Computed values

With DFT (PBEsol), we obtain for Mn2Ga3 [P4/m] a volume of the unit cell (Z = 2) of 132.5 Å³.